BaSrSi (F-43m)
functional: PET-OMat-S (machine-learned potential)
remark: without LO-TO splitting
ω_max(Γ): 167 cm⁻¹

BeCuGaS3 (Cm, no. 8)
functional: DFT-r2SCAN
remark: without LO-TO splitting
ω_max(Γ): 576 cm⁻¹